Q: What does LDA give for Hf4Al3 in P6/mmm, no. 191?
A: The unit cell volume is 126.1 Å³ and the number of formula units Z is 1.

Task: estimate the GGA-PBEsol result for Au3Sb in P-6m2, no. 187.
Answer: volume of the unit cell 76.78 Å³ and number of formula units Z 1

Q: What does GGA-PBEsol give for Mg5Au4Ge in P4/mmm?
A: The unit cell volume (10 atoms) is 176.2 Å³ and the volume per atom is 17.62 Å³.

Q: What does GGA-PBEsol give for Cs6GaBAs4 in C2?
A: The cell volume V is 973.3 Å³, the number of atoms in the cell is 24 and the volume per atom is 40.55 Å³.

Q: What does r2SCAN+rVV10 give for PtC4N2H16Cl6 in Immm, no. 71?
A: The cell volume V is 763.9 Å³ and the number of formula units Z is 2.

Task: estimate the r2SCAN+rVV10 result for Cd2MnTe3 in P3m1, no. 156.
Answer: conventional cell volume 200.2 Å³ and number of atoms in the cell 6

Task: estimate the r²SCAN result for alpha-MgAgSb.
Answer: cell volume 1076 Å³ and number of atoms in the cell 48

Task: estimate the r²SCAN result for Re2FeSi in Fm-3m, no. 225.
Answer: cell volume V (16 atoms) 208.2 Å³ and volume per atom 13.01 Å³

Task: estimate the MACE-MPA-0 (machine-learned potential) result for Ni2GeSi in Pmn21, no. 31.
Answer: volume of the conventional unit cell (8 atoms) 102.8 Å³

Task: estimate the r²SCAN result for RbTl2PuF6 in P21/c, no. 14.
Answer: unit cell volume 433.0 Å³ and number of formula units Z 2

Task: estimate the LDA result for SiSe2 in P-3m1, no. 164.
Answer: unit cell volume (3 atoms) 61.94 Å³

Q: What does r2SCAN+rVV10 give for C16H12O5Zn in P2/c, no. 13?
A: The unit cell volume (68 atoms) is 653.5 Å³.

Task: estimate the GGA-PBEsol result for Mg2RuH6 in Fm-3m.
Answer: unit-cell volume 283.4 Å³ and number of formula units Z 4

Q: What does r2SCAN+rVV10 give for Fr3SnBr5 in Pnma, no. 62?
A: The conventional cell volume is 1561 Å³ and the number of atoms in the cell is 36.

Q: What does r²SCAN give for RhAgCu2 in Fm-3m, no. 225?
A: The conventional cell volume (16 atoms) is 215.2 Å³.

Task: estimate the SG4 result for VPd5Zn in P4/mmm.
Answer: unit-cell volume 104.0 Å³, number of atoms in the cell 7 and volume per atom 14.86 Å³

Q: What does GGA-PBEsol give for ScBiTi2O6 in R3?
A: The conventional cell volume (hexagonal axes) is 349.0 Å³ and the number of formula units Z is 3.

Q: What does optB86b-vdW give for TcO2 in Fm-3m?
A: The volume of the conventional unit cell is 113.2 Å³ and the number of atoms in the cell is 12.

Q: What does r²SCAN give for KLaAg6Sc3NbO12 in P312, no. 149?
A: The unit cell volume is 369.8 Å³ and the number of atoms in the cell is 24.

Q: What does HSE give for Cs2PtI2Br2 in Pmm2?
A: The cell volume is 336.6 Å³ and the number of atoms in the cell is 7.

Q: What does HISS give for Cu5Ag in P-6m2?
A: The cell volume V is 78.73 Å³, the number of atoms in the cell is 6 and the volume per atom is 13.12 Å³.

Task: estimate the HISS result for ScGeIO6 in P312, no. 149.
Answer: unit cell volume (9 atoms) 116.8 Å³

Task: estimate the r²SCAN result for Cs4GeO4 in P-1.
Answer: conventional cell volume (Z = 2) 446.9 Å³

Task: estimate the r²SCAN result for ThGe2 in Cmmm, no. 65.
Answer: volume of the conventional unit cell 282.1 Å³, number of atoms in the cell 12 and volume per atom 23.51 Å³